Calculations on the (0 0 1) surface of CdZn$_{3}$Sb$_{2}$N$_{6}$ (P2$_{1}$) with the study of adsorption in HSE06 (starting from r²SCAN+rVV10's structures) yield a HSE06 ΔE$_{ads}$(O) of 2.36 eV, a HSE06 ΔE$_{ads}$(S) of 0.00 eV and a HSE06 adsorption energy difference ΔE_O* − ΔE_S* of 2.36 eV.